Simulation summary

With DFT (PBEsol), we obtain for Fe2Al (P-3m1) a volume of the conventional unit cell of 35.35 Å³ and a number of formula units Z of 1.
With r2SCAN+rVV10, we obtain for CuLaSiTe4 (Cc) a volume of the unit cell of 849.8 Å³ and a number of atoms in the cell of 28.
Calculations on ordered Rb0.5K0.5MgF3 (P4/mmm) with PET-OMat-S (machine-learned potential) yield a unit cell volume of 136.9 Å³ and a number of atoms in the cell of 10.
Calculations on WVO4 (P21) with DFT (PBEsol) yield a unit-cell volume (12 atoms) of 124.1 Å³.
With DFT (r2SCAN), we obtain for cubic scandium fluoride a volume of the conventional unit cell (Z = 1) of 65.48 Å³.
Calculations on In2Te (Cmcm) with r2SCAN+rVV10 yield a unit cell volume of 358.2 Å³, a number of atoms in the cell of 12 and a volume per atom of 29.85 Å³.
Calculations on CIn (C2/m) with DFT (r2SCAN) yield a volume of the conventional unit cell of 134.4 Å³ and a number of atoms in the cell of 8.
With rev-vdW-DF2, we obtain for Al2B3N4As (Imm2) a volume of the conventional unit cell of 204.5 Å³, a number of atoms in the cell of 20 and a volume per atom of 10.23 Å³.